Mg₂ZnO₃ (magnesium zinc oxide) (P3m1), at 6 GPa; r2SCAN; volume change -4.123 %
Zn-Au-Ga compound ZnAu₂Ga (P6₃/mmc), at 5 GPa; r2SCAN; volume change -3.792 %
Si₄CSn₃ (R3m), at 1 GPa; r2SCAN; volume change -1.375 %
manganese sulfide (P4₂/mnm), at 10 GPa; PBEsol; volume change -19.71 %